{"compound": "Al2Pt2NiCoTi2", "space_group": "P-4m2, tetragonal", "method": "r²SCAN", "plasma energy [eV]": 2.77, "root-mean-square Fermi velocity [×10⁵ m/s]": 3.04, "ρλ [×10⁻¹⁶ Ω m²]": 20.6, "ω_p,min [eV]": 2.75, "largest principal plasma frequency [eV]": 2.81, "resistivity × MFP along the best axis [×10⁻¹⁶ Ω m²]": 19.3}
{"compound": "Y2GaAlC", "space_group": "P4/mmm", "method": "r²SCAN", "plasma energy [eV]": 3.10, "root-mean-square Fermi velocity [×10⁵ m/s]": 5.62, "ρλ [×10⁻¹⁶ Ω m²]": 30.0, "ω_p,min [eV]": 3.09, "largest principal plasma frequency [eV]": 3.12, "resistivity × MFP along the best axis [×10⁻¹⁶ Ω m²]": 27.4}
{"compound": "scandium monogermanide (ScGe)", "space_group": "Cmcm, orthorhombic", "method": "r²SCAN", "plasma energy [eV]": 4.01, "root-mean-square Fermi velocity [×10⁵ m/s]": 5.00, "ρλ [×10⁻¹⁶ Ω m²]": 15.8, "ω_p,min [eV]": 2.29, "largest principal plasma frequency [eV]": 5.79, "resistivity × MFP along the best axis [×10⁻¹⁶ Ω m²]": 7.36}
{"compound": "Zn3AgIr2", "space_group": "Cmmm, orthorhombic", "method": "r²SCAN", "plasma energy [eV]": 4.89, "root-mean-square Fermi velocity [×10⁵ m/s]": 8.49, "ρλ [×10⁻¹⁶ Ω m²]": 19.0, "ω_p,min [eV]": 4.41, "largest principal plasma frequency [eV]": 5.40, "resistivity × MFP along the best axis [×10⁻¹⁶ Ω m²]": 16.0}
{"compound": "Ga4Rh2Sr3", "space_group": "C2/m, monoclinic", "method": "r²SCAN", "plasma energy [eV]": 2.79, "root-mean-square Fermi velocity [×10⁵ m/s]": 3.52, "ρλ [×10⁻¹⁶ Ω m²]": 24.4, "ω_p,min [eV]": 1.57, "largest principal plasma frequency [eV]": 3.43, "resistivity × MFP along the best axis [×10⁻¹⁶ Ω m²]": 17.1}
{"compound": "Rh4Ir3Zn", "space_group": "C2/m", "method": "r²SCAN", "plasma energy [eV]": 3.96, "root-mean-square Fermi velocity [×10⁵ m/s]": 3.38, "ρλ [×10⁻¹⁶ Ω m²]": 11.5, "ω_p,min [eV]": 3.75, "largest principal plasma frequency [eV]": 4.06, "resistivity × MFP along the best axis [×10⁻¹⁶ Ω m²]": 10.6}
{"compound": "TiInCuSe2S", "space_group": "Cmcm, orthorhombic", "method": "r²SCAN", "plasma energy [eV]": 0.51, "root-mean-square Fermi velocity [×10⁵ m/s]": 2.28, "ρλ [×10⁻¹⁶ Ω m²]": 463, "ω_p,min [eV]": 0.48, "largest principal plasma frequency [eV]": 0.55, "resistivity × MFP along the best axis [×10⁻¹⁶ Ω m²]": 411}
{"compound": "RhCaO3", "space_group": "P2_1/m, monoclinic", "method": "r²SCAN", "plasma energy [eV]": 0.62, "root-mean-square Fermi velocity [×10⁵ m/s]": 0.92, "ρλ [×10⁻¹⁶ Ω m²]": 127, "ω_p,min [eV]": 0.36, "largest principal plasma frequency [eV]": 0.82, "resistivity × MFP along the best axis [×10⁻¹⁶ Ω m²]": 77.2}
{"compound": "BaPdSnGe2", "space_group": "I4mm", "method": "r²SCAN", "plasma energy [eV]": 5.13, "root-mean-square Fermi velocity [×10⁵ m/s]": 8.37, "ρλ [×10⁻¹⁶ Ω m²]": 16.4, "ω_p,min [eV]": 4.09, "largest principal plasma frequency [eV]": 5.58, "resistivity × MFP along the best axis [×10⁻¹⁶ Ω m²]": 14.5}
{"compound": "Ga5Sr2Ge", "space_group": "Cmcm, orthorhombic", "method": "r²SCAN", "plasma energy [eV]": 2.82, "root-mean-square Fermi velocity [×10⁵ m/s]": 4.92, "ρλ [×10⁻¹⁶ Ω m²]": 33.8, "ω_p,min [eV]": 2.51, "largest principal plasma frequency [eV]": 3.33, "resistivity × MFP along the best axis [×10⁻¹⁶ Ω m²]": 25.8}
{"compound": "RhCoMg2As2", "space_group": "Ibam, orthorhombic", "method": "r²SCAN", "plasma energy [eV]": 2.24, "root-mean-square Fermi velocity [×10⁵ m/s]": 2.80, "ρλ [×10⁻¹⁶ Ω m²]": 30.2, "ω_p,min [eV]": 1.99, "largest principal plasma frequency [eV]": 2.52, "resistivity × MFP along the best axis [×10⁻¹⁶ Ω m²]": 25.7}
{"compound": "Sn2Co2Ca2C", "space_group": "C2/m, monoclinic", "method": "r²SCAN", "plasma energy [eV]": 2.83, "root-mean-square Fermi velocity [×10⁵ m/s]": 4.03, "ρλ [×10⁻¹⁶ Ω m²]": 26.3, "ω_p,min [eV]": 1.65, "largest principal plasma frequency [eV]": 3.86, "resistivity × MFP along the best axis [×10⁻¹⁶ Ω m²]": 14.0}
{"compound": "BiSn2As", "space_group": "R-3m, rhombohedral", "method": "r2SCAN+rVV10", "plasma energy [eV]": 8.52, "root-mean-square Fermi velocity [×10⁵ m/s]": 12.7, "ρλ [×10⁻¹⁶ Ω m²]": 9.26, "ω_p,min [eV]": 8.26, "largest principal plasma frequency [eV]": 8.64, "resistivity × MFP along the best axis [×10⁻¹⁶ Ω m²]": 8.81}
{"compound": "Zn5NiLa6", "space_group": "Immm, orthorhombic", "method": "r²SCAN", "plasma energy [eV]": 3.12, "root-mean-square Fermi velocity [×10⁵ m/s]": 3.91, "ρλ [×10⁻¹⁶ Ω m²]": 22.4, "ω_p,min [eV]": 3.04, "largest principal plasma frequency [eV]": 3.23, "resistivity × MFP along the best axis [×10⁻¹⁶ Ω m²]": 20.1}
{"compound": "Ni9Ta2Ge", "space_group": "P4/mmm, tetragonal", "method": "r²SCAN", "plasma energy [eV]": 2.12, "root-mean-square Fermi velocity [×10⁵ m/s]": 1.73, "ρλ [×10⁻¹⁶ Ω m²]": 21.7, "ω_p,min [eV]": 1.20, "largest principal plasma frequency [eV]": 2.45, "resistivity × MFP along the best axis [×10⁻¹⁶ Ω m²]": 16.7}
{"compound": "AgRu2La3", "space_group": "P4/mmm, tetragonal", "method": "r²SCAN", "plasma energy [eV]": 3.71, "root-mean-square Fermi velocity [×10⁵ m/s]": 5.62, "ρλ [×10⁻¹⁶ Ω m²]": 21.0, "ω_p,min [eV]": 3.14, "largest principal plasma frequency [eV]": 3.97, "resistivity × MFP along the best axis [×10⁻¹⁶ Ω m²]": 18.7}